Computed values

EAM (force field) predicts that hcp Mg (P63/mmc) (+1.5% biaxial strain in the (10-10) plane) has a lowest optical phonon at the zone centre (negative if imaginary) of 107.2 cm⁻¹.
PET-OMat-S (machine-learned potential) predicts that TiMoSi (I41md) has a lowest optical phonon at the zone centre (negative if imaginary) of -148.4 cm⁻¹.